{"formula": "Hf2ZrSiO8", "sg": "R3m", "xc": "MACE-MPA-0 (machine-learned potential)", "unit cell volume (hexagonal axes) [Å³]": 370.4, "number of atoms in the cell": 36}
{"formula": "Ba3SrGe2S8", "sg": "Pm", "xc": "DFT-r2SCAN", "cell volume [Å³]": 384.7, "number of formula units Z": 1, "volume per atom [Å³]": 27.48}
{"formula": "Nb2CrMn3Ir6", "sg": "C2/m", "xc": "PET-OMat-S (machine-learned potential)", "conventional cell volume (24 atoms) [Å³]": 343.9}
{"formula": "AlGa₂NP₂", "sg": "P3m1", "xc": "MACE-MPA-0 (machine-learned potential)", "unit-cell volume [Å³]": 106.9, "number of formula units Z": 1}
{"formula": "Ir₁₀Ta₅Hf", "sg": "P2/m", "xc": "DFT-PBEsol", "cell volume (16 atoms) [Å³]": 246.3}
{"formula": "potassium metavanadate", "sg": "Pbcm", "xc": "revPBE", "conventional cell volume (20 atoms) [Å³]": 366.6}
{"formula": "HfCuNaSe₃", "sg": "Pnma", "xc": "r2SCAN+rVV10", "unit cell volume (24 atoms) [Å³]": 520.3}
{"formula": "CoVZr₂", "sg": "Pnma", "xc": "DFT-r2SCAN", "unit-cell volume [Å³]": 283.7, "number of atoms in the cell": 16}
{"formula": "Ir₆Zr₂B", "sg": "Fm3̄m", "xc": "DFT-r2SCAN", "unit-cell volume [Å³]": 528.3, "number of formula units Z": 4}
{"formula": "Rb3NbSeSTe2", "sg": "Cm", "xc": "DFT (LDA)", "unit cell volume (Z = 2) [Å³]": 566.1, "volume per atom [Å³]": 35.38}
{"formula": "GaAlAsSb", "sg": "R3m", "xc": "DFT-r2SCAN", "conventional cell volume (hexagonal axes) [Å³]": 313.6, "number of formula units Z": 3}
{"formula": "Mo₃Ge₂", "sg": "Pnma", "xc": "DFT-r2SCAN", "unit cell volume [Å³]": 316.0, "number of atoms in the cell": 20}
{"formula": "Rb₂Sn₂AsBi", "sg": "P3m1", "xc": "DFT-PBEsol", "cell volume V [Å³]": 217.9, "number of formula units Z": 1}
{"formula": "NiAs-type barium oxide", "xc": "DFT-PBEsol", "conventional cell volume (Z = 2) [Å³]": 79.44}
{"formula": "cesium", "sg": "Im3̄m", "xc": "DFT (LDA)", "cell volume (2 atoms) [Å³]": 191.4, "volume per atom [Å³]": 95.70}
{"formula": "ZrNiRhGa", "sg": "I-4m2", "xc": "DFT-r2SCAN", "cell volume V [Å³]": 118.6, "number of atoms in the cell": 8}